DFT results

| Crystal | Space group | Theory | Result | experiment |
|---|---|---|---|---|
| Cd(NH3)2Cl2 | C2/m | HSE06 | calculated minimum direct energy gap 5.09 eV | - |
| Li2HfO3 | C2/m | PBE | calculated minimum direct energy gap 4.66 eV | - |
| YP5 | P21/m | r2SCAN | calculated minimum direct energy gap 0.97 eV | - |
| CsKPtP2 | Cmcm | HSE06 | calculated minimum direct energy gap 1.61 eV | - |
| TaReO6 | Cm | r2SCAN+rVV10 | calculated minimum direct energy gap 1.54 eV | - |
| InSn2I5 | I4/mcm | HSE06 | calculated minimum direct energy gap 1.99 eV | - |
| LiBa2NF2 | Immm | HSE06 | calculated minimum direct energy gap 2.01 eV | - |
| SrHgTi2O6 | R3 | HSE06 | calculated minimum direct energy gap 3.03 eV | - |
| VMoO5 | P4/n | HSE06+D3 | calculated minimum direct energy gap 1.74 eV; ρ 4.19 g/cm3 | optical gap 0.9 eV (direct allowed plot, lower of two edges, photoacoustic spectroscopy) |
| Lu2MgSe4 | Fd-3m | HSE06 | calculated minimum direct energy gap 2.27 eV | - |
| NaYF4 | I41/amd | HSE06 | calculated minimum direct energy gap 9.23 eV; ρ 3.94 g/cm3; energy above the convex hull of competing phases -35 meV atom⁻¹ | NaYF4 (β, fluorite structure, Fm-3m): density 3.87 g/cm³ (298 K) |
| KSrGaH6 | F-43m | HSE06 | calculated minimum direct energy gap 3.52 eV | - |